First-principles data

r²SCAN+rVV10 gives germanous oxide (space group I4/m, #87) a unit cell volume (Z = 8) of 271.7 Å³ and a volume per atom of 16.98 Å³.

r²SCAN gives dinickel boride (space group I4/mcm, #140) a unit cell volume of 102.4 Å³, a number of formula units Z of 4 and a volume per atom of 8.530 Å³.

r²SCAN gives Sc6MnAs2 (space group P-62m, #189) a unit cell volume (Z = 1) of 184.6 Å³ and a volume per atom of 20.51 Å³.

r²SCAN predicts that Tl2Si(BO3)2 (space group R-3m, #166) has a unit cell volume (hexagonal axes, 33 atoms) of 444.8 Å³ and a volume per atom of 13.48 Å³.

Stillinger-Weber (force field) gives Zn5Se2Te3 (space group Imm2, #44) a unit cell volume of 521.8 Å³ and a number of atoms in the cell of 20.

r²SCAN+D3 predicts that SrZrTeSe2 (space group Pnma, #62) has a unit cell volume of 555.2 Å³ and a number of atoms in the cell of 20.

MACE-MPA-0 (machine-learned potential) gives BaAu2Ni (space group R-3m, #166) a unit cell volume (hexagonal axes, Z = 3) of 299.3 Å³.

r²SCAN predicts that NiMn2Se3 (space group P63/mcm, #193) has a unit cell volume (12 atoms) of 225.0 Å³ and a volume per atom of 18.75 Å³.

rMS-RPBEl gives Ca2AlN4 (space group I4/mmm, #139) a unit cell volume (Z = 2) of 182.0 Å³.

r²SCAN+rVV10 predicts that CaI2·H2O (space group Imm2) has a unit cell volume (12 atoms) of 258.0 Å³.

r²SCAN predicts that Zn16Sn8Si8P31H (space group P1) has a unit cell volume of 1324 Å³, a number of formula units Z of 1 and a volume per atom of 20.69 Å³.

revPBE gives corundum-type diindium trioxide (space group R-3c, #167) a unit cell volume (hexagonal axes) of 412.3 Å³ and a number of atoms in the cell of 30.

r²SCAN predicts that KSeBiS (space group Cm, #8) has a unit cell volume (8 atoms) of 256.1 Å³.

r²SCAN predicts that Mg2CdS2Te (space group Cmc21) has a unit cell volume (24 atoms) of 635.6 Å³.

LDA predicts that CuSnO2 (space group P4mm, #99) has a unit cell volume (Z = 1) of 54.44 Å³.

r²SCAN predicts that Ni2Pd3 (space group C2/m, #12) has a unit cell volume of 134.5 Å³ and a number of atoms in the cell of 10.

r²SCAN+D3 gives cubanite (CuFe2S3) (space group Pnma) (remark: D3 may have made this false) a unit cell volume (24 atoms) of 431.5 Å³.

r²SCAN predicts that Cr4SnS8 (space group F-43m) has a unit cell volume (Z = 4) of 1022 Å³.

LDA gives Al2AsSb (space group P3m1) a unit cell volume of 307.8 Å³ and a number of formula units Z of 3.

GGA-PBEsol gives Mg2CdZn3O6 (space group Cm, #8) a unit cell volume (24 atoms) of 299.0 Å³ and a volume per atom of 12.46 Å³.

BEEF-vdW predicts that Ac3RuIr2Sn3 (space group P-62m, #189) has a unit cell volume of 227.6 Å³ and a number of atoms in the cell of 9.

GGA-PBEsol gives lutetium disilicate (space group C2/m, #12) a unit cell volume of 276.4 Å³ and a number of atoms in the cell of 22.

r²SCAN gives NaUP3O11 (space group P21/c, #14) a unit cell volume (64 atoms) of 897.9 Å³ and a volume per atom of 14.03 Å³.

GGA-PBEsol predicts that ZnIn2Se4 (space group P-42m) has a unit cell volume (7 atoms) of 185.9 Å³ and a volume per atom of 26.56 Å³.